According to r2SCAN, Ag₂MgSiS₄ (I4̄, no. 82) has a longitudinal e_max of 0.38 C/m², a maximum longitudinal piezoelectric strain coefficient of 9.6 pC/N, a maximum shear piezoelectric coefficient d of 20.6 pC/N, a magnitude of the hydrostatic piezoelectric strain constant of 0.0 pC/N, a piezoelectric voltage constant g_33 maximized over crystal orientation of 130 mV m/N and a max. thickness-mode k² of 2.3 %.
At the r2SCAN level, ZrTi2O6 (Cm) shows a longitudinal e_max of 3.22 C/m², a maximum longitudinal piezoelectric strain coefficient of 30.2 pC/N, a maximum shear piezoelectric coefficient d of 70.9 pC/N, a magnitude of the hydrostatic piezoelectric strain constant of 5.8 pC/N, a piezoelectric voltage constant g_33 maximized over crystal orientation of 60.9 mV m/N and a max. thickness-mode k² of 10.4 %.
According to r2SCAN, AgCuAl₂Se₄ (I4̄2m, no. 121) has a longitudinal e_max of 0.06 C/m², a maximum longitudinal piezoelectric strain coefficient of 0.9 pC/N, a maximum shear piezoelectric coefficient d of 2.4 pC/N, a magnitude of the hydrostatic piezoelectric strain constant of 0.0 pC/N, a piezoelectric voltage constant g_33 maximized over crystal orientation of 11.9 mV m/N and a max. thickness-mode k² of 0.0 %.
According to r2SCAN, Mg₂CdS₃ (Fdd2, no. 43) has a longitudinal e_max of 0.35 C/m², a maximum longitudinal piezoelectric strain coefficient of 5.9 pC/N, a maximum shear piezoelectric coefficient d of 10.4 pC/N, a magnitude of the hydrostatic piezoelectric strain constant of 0.0 pC/N, a piezoelectric voltage constant g_33 maximized over crystal orientation of 90.3 mV m/N and a max. thickness-mode k² of 1.9 %.
According to r2SCAN+rVV10 and r2SCAN, Al₂SiTe (I4̄2d, no. 122) has a longitudinal e_max of 0.19 C/m², a maximum longitudinal piezoelectric strain coefficient of 2.3 pC/N, a maximum shear piezoelectric coefficient d of 4.1 pC/N, a magnitude of the hydrostatic piezoelectric strain constant of 0.0 pC/N, a piezoelectric voltage constant g_33 maximized over crystal orientation of 21.7 mV m/N and a max. thickness-mode k² of 0.3 %.
According to r2SCAN, CdZnSeS (R3m) has a longitudinal e_max of 0.13 C/m², a maximum longitudinal piezoelectric strain coefficient of 2.0 pC/N, a maximum shear piezoelectric coefficient d of 4.8 pC/N, a magnitude of the hydrostatic piezoelectric strain constant of 0.1 pC/N, a piezoelectric voltage constant g_33 maximized over crystal orientation of 21.9 mV m/N and a max. thickness-mode k² of 0.2 %.
At the r2SCAN+U and HSE06 level, MnZrSnO₆ (P4₂nm, no. 102) shows a longitudinal e_max of 0.10 C/m², a maximum longitudinal piezoelectric strain coefficient of 0.5 pC/N, a maximum shear piezoelectric coefficient d of 0.6 pC/N, a magnitude of the hydrostatic piezoelectric strain constant of 0.2 pC/N, a piezoelectric voltage constant g_33 maximized over crystal orientation of 2.9 mV m/N and a max. thickness-mode k² of 0.0 %.